First-principles data

tetragonal MnPo (P4/nmm); DFT-r2SCAN; volume per atom: 32.6 Å³ per atom
CrZrO4 (C2/c); Boltzmann equation in r2SCAN+U; wave-like tunneling fraction of the lattice thermal conductivity at 300 K from the Boltzmann transport equation with r2SCAN+U: 8.87 %; mean relative phonon linewidth at 300 K (r2SCAN+U): 2.4 %